Simulation summary

aragonite-type lead carbonate, interstitial O (Oᵢ) by DD-RSH-CAM (remark: further charges may be stable) -> transition level above valence band (+2/0) 1.65 eV, transition level below conduction band (+2/0) 4.26 eV, transition level above valence band (0/-2) 2.70 eV, transition level below conduction band (0/-2) 3.21 eV
Ba₄GaSbO₈ (Cmmm), absolute temperature 600 K by DFT (r2SCAN) -> lattice thermal conductivity 2.1 W/(m K), isotopically pure lattice thermal conductivity 2.1 W/(m K), lattice thermal conductivity in 100 nm grains 1.7 W/(m K), lattice thermal diffusivity 0.83 mm²/s, isochoric heat capacity 2.50 MJ/(m³ K), heat capacity weighted anharmonic linewidth percent of frequency 5.7